DFT results

HSE predicts that Ga2N3ScZr6 in C2/m has a unit cell volume of 401.7 Å³ and a number of atoms in the cell of 24.

r2SCAN+rVV10 predicts that K3LiTe2 in Ibam has a unit cell volume of 878.4 Å³, a number of formula units Z of 4 and a volume per atom of 36.60 Å³.

GGA-PBE predicts that In in R-3m has a volume of the unit cell (hexagonal axes) of 248.6 Å³ and a number of atoms in the cell of 9.

r2SCAN+rVV10 gives AsMnTl in P4/nmm a unit cell volume (6 atoms) of 141.7 Å³.

GGA-PBEsol gives CuO6Zn5 in P3m1 a unit cell volume of 140.3 Å³, a number of atoms in the cell of 12 and a volume per atom of 11.69 Å³.

GGA-PBE predicts that GeSeSnTe in Amm2 has a unit cell volume of 688.4 Å³ and a number of formula units Z of 6.

DFT-LDA predicts that Na3PoF in Pm-3m has a unit-cell volume of 101.9 Å³ and a number of formula units Z of 1.

r²SCAN gives PtTa in R-3m a unit cell volume (hexagonal axes, 6 atoms) of 98.38 Å³.

PET-OMat-S (machine-learned potential) gives MoN2Ta in P-6m2 a unit-cell volume (Z = 1) of 42.24 Å³ and a volume per atom of 10.56 Å³.

GGA-PBEsol predicts that ZrMnCoSn in F-43m (remark: doubtful: the cells may be in different spin or electronic states, so their differences needn't come from the stated change) has a volume of the conventional unit cell of 237.1 Å³, a number of atoms in the cell of 16 and a volume per atom of 14.82 Å³.

r²SCAN predicts that Co4Fe2MnNb in I4/mmm has a unit cell volume (16 atoms) of 198.1 Å³ and a volume per atom of 12.38 Å³.

r²SCAN gives GeNi2SiSr in Fmm2 a cell volume (Z = 4) of 345.7 Å³ and a volume per atom of 17.28 Å³.